First-principles data

At the DFT (r2SCAN) level, Sc4Ni3Au (R-3m) (remark: metallic, and in good metals electrons carry most of the heat) shows a B/G of 2.77, a longitudinal sound velocity v_L of 4.95 km/s, a v_t of 2.44 km/s, an average sound velocity of 2.74 km/s, a Debye temperature of 320 K and a κ_L,min of 0.84 W/m·K.
According to dielectric-dependent PBE0, amorphous Si0.6La0.4O1.8 on monolayer MoTe2 (remark: a learned potential made the glass; this method failed its lab check) has a calculated electronic band gap of the insulating layer of 7.354 eV.
According to r2SCAN+rVV10, YAuTe2 (Amm2) has a calculated E_g (with SOC) of 0.00 eV.
At the r2SCAN+U level, 2H-BaCoO3 (P63/mmc) shows a calculated lowest direct bandgap of 1.44 eV and a calculated E_g (with SOC) of 1.34 eV.
According to DFT (r2SCAN), HfCoSi3 (Cmmm) has an imaginary part of the interband dielectric function at 0.5 eV of 44, an imaginary part of the interband dielectric function at 0.75 eV of 31, an imaginary part of the interband dielectric function at 1 eV of 21, an imaginary part of the interband dielectric function at 1.25 eV of 19, an imaginary part of the interband dielectric function at 1.5 eV of 15 and an imaginary part of the interband dielectric function at 2 eV of 19.
At the r2SCAN with HSE06 band edges level, K on Ba's site in Ba2Si5N8 (Pmn21) (site 2a at 0 0.14 0.37) (remark: further charges may be stable) shows a number of unpaired electrons per defect of charge 0 of 1 and a number of unpaired electrons per defect of charge -1 of 0.00.
According to r2SCAN+rVV10, a film of Cr5B3(001) on IrGe(001) has a work of separation W_sep of 4.35 J m-2, a closest atomic contact across the interface of 2.08 Å and a CPD of 0.173 eV.
At the DFT (r2SCAN) level, orthorhombic VCo2B4 (Immm, orthorhombic) shows an orbital-resolved DOS at E_F for V 3d (eV⁻¹ per V atom) of 0.72, an orbital-resolved DOS at E_F for Co 3d (eV⁻¹ per Co atom) of 0.54 and an orbital-resolved DOS at E_F for B 2p (eV⁻¹ per B atom) of 0.064.
According to DFT (r2SCAN), InGaAl4P2Bi4 (Cm) has a volume per atom of 28.6 Å3/atom.
According to PET-OMAD-S (machine-learned potential), Ca2Pd3AgGa4 (P-4m2) (+1% biaxial strain in the (001) plane) has a volume per atom of 18.9 Å3/atom.
According to rSCAN, monoclinic K2NaAu3C6 (C2/m, monoclinic) (remark: doubtful: it includes the strain energy of another functional's geometry) has a ΔE_f of 0.16 eV/atom.
At the r2SCAN+rVV10 level, rhombohedral LiAgHg2Br6 (R-3, rhombohedral) shows a m_n* parallel to the (001) plane of 0.30 m0 and an electron effective mass along [001] of 0.50 m0.